Computed values

crystal, symmetry, method, ΔE_f [eV/atom], experiment
calcium tetraborate, "P2₁/c, #14", r²SCAN, -2.8, "formation enthalpy -2.9023 eV/atom (single crystal, 298 K)"
MgTiIrAl, "F4̄3m, #216", RPA@r2SCAN, -0.7, -
Li₂CoSn₅, "C2, #5", r²SCAN, 0.0, -
Ta2WFe, P4/mmm, r²SCAN, 0.0, -